According to r²SCAN+rVV10, Ti2SiAsTe2 (space group P-4m2) has an energy above the ground-state hull of 55 meV per atom, an atomization energy per atom of 4.51 eV per atom, a D(E_F) of 0.33 per eV per atom, a band-structure Sommerfeld coefficient γ_band of 4.68 mJ/(mol K²), a mass density of 5.98 g/cm³ and a spin-orbit-corrected formation energy per atom of -0.721 eV per atom.
According to r²SCAN, PuRhP (space group P63/mmc) has an energy above the ground-state hull of 0.0 meV per atom, an atomization energy per atom of 5.23 eV per atom, a D(E_F) of 0.60 per eV per atom, a band-structure Sommerfeld coefficient γ_band of 4.23 mJ/(mol K²), a mass density of 11.22 g/cm³ and a spin-orbit-corrected formation energy per atom of -1.225 eV per atom.
According to r²SCAN, harmonic, at constant volume, AgLa₂PO₂ (space group P6₃/mmc) has a harmonic heat capacity C_V at 298 K (r2SCAN) of 135.0 J/(mol K).
According to r²SCAN, IrMgSc (space group I4mm) has an energy above the ground-state hull of 116 meV per atom, an atomization energy per atom of 4.92 eV per atom, a D(E_F) of 0.07 per eV per atom, a band-structure Sommerfeld coefficient γ_band of 0.48 mJ/(mol K²), a mass density of 7.85 g/cm³ and a spin-orbit-corrected formation energy per atom of -0.615 eV per atom.
At the PBEsol+DMFT level, D019 Co₃W (-3% uniaxial strain along [0001], other dimensions held) shows a Sommerfeld coefficient γ of 15.524 mJ/(mol K²).
At the PBEsol+DMFT level, Mn₂CoFe₃ (space group C2/m) shows a Sommerfeld coefficient γ of 49.578 mJ/(mol K²).
According to r²SCAN, harmonic, Zr₄BN₂ (space group C2/m) has a ratio of upper to lower edge energy of the lowest-energy phonon gap with the r2SCAN meta-GGA (taken as 1 if gapless) of 1.59, an E_ZPE (r2SCAN) of 59.4 meV per atom and a r2SCAN vibrational entropy at 298 K of 142.8 J/(mol K).
At the r²SCAN level, LaAm4O(BO3)3 (space group Cm) shows an energy above the ground-state hull of 60 meV per atom, an atomization energy per atom of 6.28 eV per atom, a D(E_F) of 0.06 per eV per atom, a band-structure Sommerfeld coefficient γ_band of 2.7 mJ/(mol K²), a mass density of 8.27 g/cm³ and a spin-orbit-corrected formation energy per atom of -2.917 eV per atom.
At the r²SCAN level, Co₉CeGe₄ (space group I4/mcm) shows an energy above the ground-state hull of 31 meV per atom, an atomization energy per atom of 4.62 eV per atom, a D(E_F) of 0.68 per eV per atom, a band-structure Sommerfeld coefficient γ_band of 22.4 mJ/(mol K²) and a mass density of 8.63 g/cm³.
At the r²SCAN level, RhCo₄Hf (space group F-43m) shows an energy above the ground-state hull of 53 meV per atom, an atomization energy per atom of 5.39 eV per atom, a D(E_F) of 0.72 per eV per atom, a band-structure Sommerfeld coefficient γ_band of 10.14 mJ/(mol K²), a mass density of 11.21 g/cm³ and a spin-orbit-corrected formation energy per atom of -0.269 eV per atom.
According to r²SCAN, Zn2Ga (space group I4/mmm) has an energy above the ground-state hull of 59 meV per atom, an atomization energy per atom of 1.87 eV per atom, a D(E_F) of 0.22 per eV per atom, a band-structure Sommerfeld coefficient γ_band of 1.59 mJ/(mol K²) and a mass density of 6.95 g/cm³.
According to PBEsol, half-Heusler BiNiY (space group F-43m) has a wavenumber of the lowest-lying optical phonon at the Brillouin zone centre (negative if imaginary) of 152.3 cm^-1, an orientation-averaged linear thermal expansion coefficient α_L(300 K) of 11.40 ppm/K, a Grüneisen parameter at room temperature of 1.685, a C_p at room temperature of 73.20 J/(mol K) and an entropy at 298.15 K of 112.11 J/(mol K).
Measurements on PbSe (clausthalite, Fm-3m) find a standard entropy of 102.5 J/(mol K) (298.15 K). At the PET-OMAD-S (machine-learned potential) level, lead selenide (PbSe) (space group P6₃/mmc) shows an entropy at 298.15 K of 104.84 J/(mol K).
At the PBEsol level, HfCuTlSe₃ (space group Cmcm) shows a wavenumber of the lowest-lying optical phonon at the Brillouin zone centre (negative if imaginary) of 28.60 cm^-1, an orientation-averaged linear thermal expansion coefficient α_L(300 K) of 22.41 ppm/K, a Grüneisen parameter at room temperature of 1.549, a C_p at room temperature of 149.16 J/(mol K) and an entropy at 298.15 K of 261.72 J/(mol K).
At the r²SCAN+rVV10 level, Ir₂Te₂BrCl (space group Pmm2) shows an energy above the ground-state hull of 77 meV per atom, an atomization energy per atom of 4.21 eV per atom, a D(E_F) of 0.05 per eV per atom, a band-structure Sommerfeld coefficient γ_band of 0.66 mJ/(mol K²), a mass density of 8.55 g/cm³ and a spin-orbit-corrected formation energy per atom of -0.364 eV per atom.
At the r²SCAN level, Ag₇Mg₁₂Ba₂ (space group P-6) shows an energy above the ground-state hull of 34 meV per atom, an atomization energy per atom of 2.29 eV per atom, a D(E_F) of 0.38 per eV per atom, a band-structure Sommerfeld coefficient γ_band of 18.7 mJ/(mol K²) and a mass density of 4.54 g/cm³.
According to PBEsol, InGaPAs (space group P2221) has a wavenumber of the lowest-lying optical phonon at the Brillouin zone centre (negative if imaginary) of 57.51 cm^-1, an orientation-averaged linear thermal expansion coefficient α_L(300 K) of 4.926 ppm/K, a Grüneisen parameter at room temperature of 0.629, a C_p at room temperature of 92.04 J/(mol K) and an entropy at 298.15 K of 132.12 J/(mol K).
According to r²SCAN, SnNi₅Sc₁₂ (space group Immm) has an energy above the ground-state hull of 0.0 meV per atom, an atomization energy per atom of 4.57 eV per atom, a D(E_F) of 0.89 per eV per atom, a band-structure Sommerfeld coefficient γ_band of 37.8 mJ/(mol K²), a mass density of 4.46 g/cm³ and a spin-orbit-corrected formation energy per atom of -0.409 eV per atom.
According to r²SCAN, AlZnAsS (space group R3m) has an isochoric heat capacity C_V at T = 50 K of 22.0 J/(mol K), an isochoric heat capacity C_V at T = 100 K of 49.2 J/(mol K), an isochoric heat capacity C_V at T = 200 K of 78.4 J/(mol K), an isochoric heat capacity C_V at T = 298 K of 88.8 J/(mol K), an isochoric heat capacity C_V at T = 600 K of 96.8 J/(mol K) and an isochoric heat capacity C_V at T = 1000 K of 98.8 J/(mol K).
At the r²SCAN+rVV10 level, Nb₃Te₂ (space group I4/mmm) shows an isochoric heat capacity C_V at T = 50 K of 39.5 J/(mol K), an isochoric heat capacity C_V at T = 100 K of 85.0 J/(mol K), an isochoric heat capacity C_V at T = 200 K of 112.5 J/(mol K), an isochoric heat capacity C_V at T = 298 K of 119.0 J/(mol K), an isochoric heat capacity C_V at T = 600 K of 123.0 J/(mol K) and an isochoric heat capacity C_V at T = 1000 K of 124.0 J/(mol K).
At the r²SCAN level, orthorhombic bismuth triborate (BiB3O6) shows a phonon entropy S_ph(50 K) of 9 J/(mol K), a phonon entropy S_ph(100 K) of 29 J/(mol K), a phonon entropy S_ph(200 K) of 73 J/(mol K), a phonon entropy S_ph(298 K) of 118 J/(mol K), a phonon entropy S_ph(600 K) of 238 J/(mol K) and a phonon entropy S_ph(1000 K) of 349 J/(mol K).
At the r²SCAN level, KAg2PS4 (space group I-42m) shows a phonon entropy S_ph(50 K) of 55.2 J/(mol K), a phonon entropy S_ph(100 K) of 122.4 J/(mol K), a phonon entropy S_ph(200 K) of 220.8 J/(mol K), a phonon entropy S_ph(298 K) of 289.6 J/(mol K), a phonon entropy S_ph(600 K) of 420.8 J/(mol K) and a phonon entropy S_ph(1000 K) of 520.8 J/(mol K).
At the r²SCAN level, AuTi₄C₂ (space group Cmcm) shows an energy above the ground-state hull of 60 meV per atom, an atomization energy per atom of 6.09 eV per atom, a D(E_F) of 0.50 per eV per atom, a band-structure Sommerfeld coefficient γ_band of 8.26 mJ/(mol K²), a mass density of 7.32 g/cm³ and a spin-orbit-corrected formation energy per atom of -0.767 eV per atom.
At the r²SCAN level, Fe₂Sc₂GeSiC (space group Cm) shows an energy above the ground-state hull of 9 meV per atom, an atomization energy per atom of 5.34 eV per atom, a D(E_F) of 0.39 per eV per atom, a band-structure Sommerfeld coefficient γ_band of 6.44 mJ/(mol K²) and a mass density of 5.19 g/cm³.